compound; symmetry; theory; μ_spin(Fe) [μB]
chalcopyrite AgFeSe2; I-42d; vdW-DF3-opt2; 2.99